{"compound": "PtPd", "space_group": "Pmmn", "method": "PBEsol", "unit cell volume [Å³]": 59.02, "number of formula units Z": 2}
{"compound": "Gd2S3-type Sc2O3", "space_group": "No. 62", "method": "r2SCAN", "unit cell volume [Å³]": 206.5, "number of atoms in the cell": 20}
{"compound": "PbCd5S6", "space_group": "R3", "method": "PBEsol", "unit cell volume (hexagonal axes) [Å³]": 936.7, "number of atoms in the cell": 36, "volume per atom [Å³]": 26.02}
{"compound": "Ti6ZnAs2", "space_group": "No. 189", "method": "MACE-MPA-0 (machine-learned potential)", "unit cell volume (Z = 1) [Å³]": 145.6}
{"compound": "GaAl2As3", "space_group": "No. 156", "method": "PET-OMat-S (machine-learned potential)", "unit cell volume (12 atoms) [Å³]": 283.6, "volume per atom [Å³]": 23.63}
{"compound": "Cr7Ge", "space_group": "No. 129", "method": "r2SCAN", "unit cell volume [Å³]": 209.0, "number of atoms in the cell": 16}
{"compound": "Be2SiCN4", "space_group": "I-4", "method": "SG4", "unit cell volume (16 atoms) [Å³]": 114.7}
{"compound": "LaHg2Ga3", "space_group": "Cmcm", "method": "r2SCAN", "unit cell volume (24 atoms) [Å³]": 523.9}
{"compound": "ZrSiO4", "space_group": "No. 164", "method": "PBE", "unit cell volume (Z = 2) [Å³]": 274.7}
{"compound": "TiClF", "space_group": "No. 194", "method": "SevenNet-0 (machine-learned potential)", "unit cell volume (Z = 2) [Å³]": 126.1}
{"compound": "Ba2RuFeO6", "space_group": "Fm-3m", "method": "r2SCAN", "unit cell volume [Å³]": 518.7, "number of formula units Z": 4, "volume per atom [Å³]": 12.97}
{"compound": "In2B2PSb3", "space_group": "No. 115", "method": "PET-OMat-S (machine-learned potential)", "unit cell volume (Z = 1) [Å³]": 194.0}
{"compound": "Na3HF2", "space_group": "No. 71", "method": "r2SCAN+D3(BJ)-ATM", "unit cell volume [Å³]": 148.1, "number of atoms in the cell": 12}
{"compound": "ScHf7O16", "space_group": "No. 225", "method": "r2SCAN", "unit cell volume (96 atoms) [Å³]": 1037}
{"compound": "CsLaZnTe3", "space_group": "No. 63", "method": "PBE", "unit cell volume (Z = 4) [Å³]": 973.7}
{"compound": "Fe2P2O7", "space_group": "No. 2", "method": "r2SCAN+U", "unit cell volume (11 atoms) [Å³]": 123.3, "volume per atom [Å³]": 11.21}
{"compound": "IrP2", "space_group": "No. 14", "method": "LDA", "unit cell volume [Å³]": 178.8, "number of atoms in the cell": 12, "volume per atom [Å³]": 14.90}
{"compound": "zinc-blende GaN", "space_group": "F-43m", "method": "PBE", "unit cell volume (Z = 4) [Å³]": 95.02}
{"compound": "GaAlSb2", "space_group": "No. 115", "method": "TPSS", "unit cell volume [Å³]": 118.6, "number of formula units Z": 1}
{"compound": "CdSb", "space_group": "No. 61", "method": "SevenNet-0 (machine-learned potential)", "unit cell volume (Z = 8) [Å³]": 485.9}
{"compound": "hP12-WB2", "method": "MACE-MPA-0 (machine-learned potential)", "unit cell volume [Å³]": 111.7, "number of formula units Z": 4, "volume per atom [Å³]": 9.310}
{"compound": "Al4NP2Sb", "space_group": "No. 115", "method": "BEEF-vdW", "unit cell volume [Å³]": 156.2, "number of atoms in the cell": 8, "volume per atom [Å³]": 19.53}
{"compound": "TaO(AsO4)", "space_group": "No. 29", "method": "r2SCAN", "unit cell volume [Å³]": 843.4, "number of atoms in the cell": 56}
{"compound": "spinel Na2WO4", "method": "r2SCAN+rVV10", "unit cell volume [Å³]": 737.5, "number of atoms in the cell": 56}
{"compound": "Rb2ScSbSe4", "space_group": "No. 10", "method": "SevenNet-0 (machine-learned potential)", "unit cell volume (8 atoms) [Å³]": 242.0}
{"compound": "Sn", "space_group": "No. 69", "method": "r2SCAN", "unit cell volume (4 atoms) [Å³]": 109.1}
{"compound": "ordered Si0.5Ge0.5", "space_group": "No. 160", "method": "PBE", "unit cell volume (hexagonal axes, 24 atoms) [Å³]": 531.2}
{"compound": "LaPbO", "space_group": "No. 129", "method": "HISS", "unit cell volume (6 atoms) [Å³]": 144.3, "volume per atom [Å³]": 24.06}
{"compound": "Ti2CS", "space_group": "P63/mmc", "method": "RPBE", "unit cell volume [Å³]": 102.2, "number of atoms in the cell": 8, "volume per atom [Å³]": 12.78}
{"compound": "Cr3Si-type Ti3Pt", "method": "SCAN+rVV10", "unit cell volume [Å³]": 124.1, "number of formula units Z": 2}
{"compound": "MoCr3", "space_group": "Cmcm", "method": "MACE-MPA-0 (machine-learned potential)", "unit cell volume (16 atoms) [Å³]": 207.0}
{"compound": "ordered PtSi0.25Ge0.75", "space_group": "No. 6", "method": "PET-MAD-S 1.6 (machine-learned potential)", "unit cell volume [Å³]": 129.0, "number of atoms in the cell": 8, "volume per atom [Å³]": 16.13}